Simulation summary

r2SCAN gives monoclinic Mg2Pd2Au (C2/m) a Drude plasma frequency of 6.50 eV, a √⟨v_F²⟩ of 8.97 ×10⁵ m/s, a resistivity–mean free path product (ρλ) of 10.8 ×10⁻¹⁶ Ω m², a lowest plasma frequency ωp of 6.03 eV, a maximum plasma frequency of 7.00 eV and a resistivity × MFP along the best axis of 9.42 ×10⁻¹⁶ Ω m².

r2SCAN+rVV10 predicts that monoclinic FeTaTe4 (C2/m) has a formation energy from the elements of -0.25 eV per atom.